Computed values

Q: What does HSEsol give for BiNi2GaO6 [R3] (remark: other calculations of this phase find no net moment)?
A: The total magnetic moment is 2.0 μB/formula unit.